Computed values

Compound; Space group; System; Method; Result
melilite-type Ba2ZnGe2O7; -; gap: HSE06, wavelength: 589, thickness: 500; r²SCAN with independent particles and HSE06's gap; "variation of the optical absorption onset with polarisation 0.05 eV; α at λ = 589 nm 0.00 per μm; theoretical maximum solar cell efficiency for a film 500 nm thick 0.0 %; ion-clamped dielectric constant within the independent-particle approximation (IPA) 3.01; Abbe number Vd 47.2"
Li2Sr5Ca10Si4S18; #166; -; r²SCAN+rVV10 with independent particles and HSE06's gap; "variation of the optical absorption onset with polarisation 2.24 eV; ion-clamped dielectric constant within the independent-particle approximation (IPA) 5.15; theoretical maximum solar cell efficiency for a film 500 nm thick 26.0 %; α at λ = 589 nm 1.29 per μm"